Calculated properties

When NbW2C2N (Amm2) is calculated with r2SCAN meta-GGA (remark: doubtful), the electron-phonon coupling constant λ is 0.109 and the electron MFP at 300 K is 25.17 nm.
We ran DFT (PBEsol) on TaNb₂HfN₄ (No. 25) (with the lattice vectors of TaNb₂VN₄) and found that its electron-phonon coupling constant λ is 0.216 and its electron MFP at 300 K is 9.764 nm.